DFT results

Crystal; Symmetry; Theory; Remark; Total magnetic moment [μB per formula unit]
CoNiSn; F-43m, No. 216; DFT (PBEsol); not the ground state; 1.46
ScV₃O₄Cl₄; Fmm2, No. 42; DFT (LDA); another spin order may be lower; 6.0
FeNiPd7; Fmm2; hybrid DFT (HSE06); another spin order may be lower; 7.00
MgCN₂; I-42d, No. 122; DFT (PBE); -; 0.00
Y₃N₂; R-3m, No. 166; r2SCAN+D4; -; 0.00
NaZr₃TiN₅; C2/m, No. 12; DFT (r2SCAN); -; 0.00
PtGaF₆; P-1, No. 2; DFT (r2SCAN); -; 0.00
CsTlSe2; C2/c; DFT (PBE); -; 0.00
W₂CoB₂; P4/mbm, No. 127; DFT (r2SCAN); -; 0.00
CdI2-type CoO₂; -; PBE+D3(BJ); other calculations of this phase find no net moment; 0.87
Zn₂V₃O₈; C2/m, No. 12; r2SCAN+U; -; 0.00
orthorhombic La₂CoO₄; -; r2SCAN+U+rVV10; -; 0.00
PtMn; P4/mmm, No. 123; DFT (PBE); -; 0.00
Mg₂MnCu₃; R3m, No. 160; DFT (r2SCAN); -; 4.15
Cs6Ti2O7; P21/c; DFT (r2SCAN); -; 0.00
CuAl₅Se₈; F-43m, No. 216; DFT (r2SCAN); -; 0.00